## IrIn6O12 (R-3)
r²SCAN results
root-mean-square displacement of In along one axis at 0 K: 0.034 angstrom
root-mean-square displacement of Ir along one axis at 0 K: 0.025 angstrom
root-mean-square displacement of O along one axis at 0 K: 0.056 angstrom

## UBa2Cs2S6 (C2/m)
r2SCAN+rVV10 results
root-mean-square displacement of Cs along one axis at 0 K: 0.051 angstrom
root-mean-square displacement of Ba along one axis at 0 K: 0.043 angstrom
root-mean-square displacement of U along one axis at 0 K: 0.031 angstrom
root-mean-square displacement of S along one axis at 0 K: 0.057 angstrom

## IrMgSr3O6 (R-3c)
r²SCAN results
root-mean-square displacement of Sr along one axis at 0 K: 0.038 angstrom
root-mean-square displacement of Mg along one axis at 0 K: 0.052 angstrom
root-mean-square displacement of Ir along one axis at 0 K: 0.026 angstrom
root-mean-square displacement of O along one axis at 0 K: 0.057 angstrom

## Bi2MgSrNa2 (Pmc2_1)
r2SCAN+rVV10 results
root-mean-square displacement of Na along one axis at 0 K: 0.080 angstrom
root-mean-square displacement of Sr along one axis at 0 K: 0.046 angstrom
root-mean-square displacement of Mg along one axis at 0 K: 0.064 angstrom
root-mean-square displacement of Bi along one axis at 0 K: 0.038 angstrom

## Ag2ScInS4 (I-4)
r²SCAN results
root-mean-square displacement of Ag along one axis at 0 K: 0.059 angstrom
root-mean-square displacement of Sc along one axis at 0 K: 0.052 angstrom
root-mean-square displacement of In along one axis at 0 K: 0.045 angstrom
root-mean-square displacement of S along one axis at 0 K: 0.057 angstrom

## orthorhombic SiS2 (Ibam)
r2SCAN+rVV10 results
root-mean-square displacement of Si along one axis at 0 K: 0.056 angstrom
root-mean-square displacement of S along one axis at 0 K: 0.063 angstrom

## NbIr3Ba4O12 (R-3m)
r²SCAN results
root-mean-square displacement of Ba along one axis at 0 K: 0.037 angstrom
root-mean-square displacement of Ir along one axis at 0 K: 0.025 angstrom
root-mean-square displacement of Nb along one axis at 0 K: 0.030 angstrom
root-mean-square displacement of O along one axis at 0 K: 0.057 angstrom

## Cr3Ag2SbS8 (R-3m)
r²SCAN results
root-mean-square displacement of Ag along one axis at 0 K: 0.046 angstrom
root-mean-square displacement of Cr along one axis at 0 K: 0.042 angstrom
root-mean-square displacement of Sb along one axis at 0 K: 0.036 angstrom
root-mean-square displacement of S along one axis at 0 K: 0.049 angstrom

## Sr5TeSe4 (I4/m)
r2SCAN+rVV10 results
root-mean-square displacement of Sr along one axis at 0 K: 0.044 angstrom
root-mean-square displacement of Te along one axis at 0 K: 0.039 angstrom
root-mean-square displacement of Se along one axis at 0 K: 0.045 angstrom

## RbZnH2Se2O6Br (P2/c)
r²SCAN results
root-mean-square displacement of Rb along one axis at 0 K: 0.054 angstrom
root-mean-square displacement of Zn along one axis at 0 K: 0.048 angstrom
root-mean-square displacement of H along one axis at 0 K: 0.133 angstrom
root-mean-square displacement of Se along one axis at 0 K: 0.045 angstrom
root-mean-square displacement of Br along one axis at 0 K: 0.055 angstrom
root-mean-square displacement of O along one axis at 0 K: 0.068 angstrom

## PdCoTeO6 (P-31c)
r2SCAN+U results
root-mean-square displacement of Co along one axis at 0 K: 0.042 angstrom
root-mean-square displacement of Pd along one axis at 0 K: 0.029 angstrom
root-mean-square displacement of Te along one axis at 0 K: 0.028 angstrom
root-mean-square displacement of O along one axis at 0 K: 0.052 angstrom

## LaIn(AsO4)2 (I-4)
r²SCAN results
root-mean-square displacement of La along one axis at 0 K: 0.032 angstrom
root-mean-square displacement of In along one axis at 0 K: 0.038 angstrom
root-mean-square displacement of As along one axis at 0 K: 0.035 angstrom
root-mean-square displacement of O along one axis at 0 K: 0.058 angstrom

## yttrium oxytungstate (P2/c)
r²SCAN results
root-mean-square displacement of Y along one axis at 0 K: 0.035 angstrom
root-mean-square displacement of W along one axis at 0 K: 0.026 angstrom
root-mean-square displacement of O along one axis at 0 K: 0.054 angstrom

## CsF2 (I4/mmm)
r²SCAN results
root-mean-square displacement of Cs along one axis at 0 K: 0.049 angstrom
root-mean-square displacement of F along one axis at 0 K: 0.085 angstrom

## Cu2Ba2Te2S (C2/m)
r2SCAN+rVV10 results
root-mean-square displacement of Ba along one axis at 0 K: 0.041 angstrom
root-mean-square displacement of Cu along one axis at 0 K: 0.059 angstrom
root-mean-square displacement of Te along one axis at 0 K: 0.041 angstrom
root-mean-square displacement of S along one axis at 0 K: 0.054 angstrom

## AlGaMgSe4 (I-4)
r2SCAN+rVV10 results
root-mean-square displacement of Mg along one axis at 0 K: 0.061 angstrom
root-mean-square displacement of Ga along one axis at 0 K: 0.044 angstrom
root-mean-square displacement of Al along one axis at 0 K: 0.053 angstrom
root-mean-square displacement of Se along one axis at 0 K: 0.045 angstrom

## RBBF (R32)
r²SCAN results
root-mean-square displacement of Rb along one axis at 0 K: 0.054 angstrom
root-mean-square displacement of Be along one axis at 0 K: 0.060 angstrom
root-mean-square displacement of B along one axis at 0 K: 0.053 angstrom
root-mean-square displacement of O along one axis at 0 K: 0.058 angstrom
root-mean-square displacement of F along one axis at 0 K: 0.070 angstrom

## Al2CuYb (R-3m)
r²SCAN results
root-mean-square displacement of Yb along one axis at 0 K: 0.035 angstrom
root-mean-square displacement of Cu along one axis at 0 K: 0.049 angstrom
root-mean-square displacement of Al along one axis at 0 K: 0.052 angstrom

## zinc arsenate (P2_1/c)
r²SCAN results
root-mean-square displacement of Zn along one axis at 0 K: 0.045 angstrom
root-mean-square displacement of As along one axis at 0 K: 0.037 angstrom
root-mean-square displacement of O along one axis at 0 K: 0.061 angstrom

## PtMg2Si (P6_3/mmc)
r²SCAN results
root-mean-square displacement of Mg along one axis at 0 K: 0.057 angstrom
root-mean-square displacement of Pt along one axis at 0 K: 0.031 angstrom
root-mean-square displacement of Si along one axis at 0 K: 0.052 angstrom

## Y2CSe (R-3m)
r²SCAN results
root-mean-square displacement of Y along one axis at 0 K: 0.037 angstrom
root-mean-square displacement of C along one axis at 0 K: 0.063 angstrom
root-mean-square displacement of Se along one axis at 0 K: 0.039 angstrom

## V10BaO15 (Cmce)
r2SCAN+U results
root-mean-square displacement of Ba along one axis at 0 K: 0.040 angstrom
root-mean-square displacement of V along one axis at 0 K: 0.037 angstrom
root-mean-square displacement of O along one axis at 0 K: 0.052 angstrom

## holmium thiophosphate (I4_1/acd)
r²SCAN results
root-mean-square displacement of Ho along one axis at 0 K: 0.037 angstrom
root-mean-square displacement of P along one axis at 0 K: 0.046 angstrom
root-mean-square displacement of S along one axis at 0 K: 0.055 angstrom

## Bi5Fe2O12 (C2/m)
r2SCAN+U results
root-mean-square displacement of Bi along one axis at 0 K: 0.031 angstrom
root-mean-square displacement of Fe along one axis at 0 K: 0.040 angstrom
root-mean-square displacement of O along one axis at 0 K: 0.061 angstrom

## DyCo(CN)6 (P63/mmc)
r²SCAN results
root-mean-square displacement of Dy along one axis at 0 K: 0.033 angstrom
root-mean-square displacement of Co along one axis at 0 K: 0.038 angstrom
root-mean-square displacement of C along one axis at 0 K: 0.065 angstrom
root-mean-square displacement of N along one axis at 0 K: 0.081 angstrom

## GaCu2TbSr2O7 (Ima2)
r²SCAN results
root-mean-square displacement of Sr along one axis at 0 K: 0.041 angstrom
root-mean-square displacement of Tb along one axis at 0 K: 0.031 angstrom
root-mean-square displacement of Cu along one axis at 0 K: 0.039 angstrom
root-mean-square displacement of Ga along one axis at 0 K: 0.038 angstrom
root-mean-square displacement of O along one axis at 0 K: 0.059 angstrom

## zinc gallium telluride (I-42m)
r2SCAN+rVV10 results
root-mean-square displacement of Zn along one axis at 0 K: 0.050 angstrom
root-mean-square displacement of Ga along one axis at 0 K: 0.046 angstrom
root-mean-square displacement of Te along one axis at 0 K: 0.040 angstrom

## IrRbCs2Cl6 (Fm-3m)
r2SCAN+rVV10 results
root-mean-square displacement of Cs along one axis at 0 K: 0.057 angstrom
root-mean-square displacement of Rb along one axis at 0 K: 0.048 angstrom
root-mean-square displacement of Ir along one axis at 0 K: 0.035 angstrom
root-mean-square displacement of Cl along one axis at 0 K: 0.076 angstrom

## VFe3Zn2O8 (C2/m)
r2SCAN+U results
root-mean-square displacement of Zn along one axis at 0 K: 0.041 angstrom
root-mean-square displacement of Fe along one axis at 0 K: 0.040 angstrom
root-mean-square displacement of V along one axis at 0 K: 0.038 angstrom
root-mean-square displacement of O along one axis at 0 K: 0.052 angstrom

## yttrium molybdate (Pba2)
r²SCAN results
root-mean-square displacement of Y along one axis at 0 K: 0.037 angstrom
root-mean-square displacement of Mo along one axis at 0 K: 0.036 angstrom
root-mean-square displacement of O along one axis at 0 K: 0.067 angstrom

## LiMgPdSn-type AlCoFeTi
r²SCAN results
root-mean-square displacement of Ti along one axis at 0 K: 0.037 angstrom
root-mean-square displacement of Fe along one axis at 0 K: 0.036 angstrom
root-mean-square displacement of Co along one axis at 0 K: 0.036 angstrom
root-mean-square displacement of Al along one axis at 0 K: 0.044 angstrom

## GaHf5Sb3 (P6_3/mcm)
r²SCAN results
root-mean-square displacement of Hf along one axis at 0 K: 0.031 angstrom
root-mean-square displacement of Ga along one axis at 0 K: 0.038 angstrom
root-mean-square displacement of Sb along one axis at 0 K: 0.033 angstrom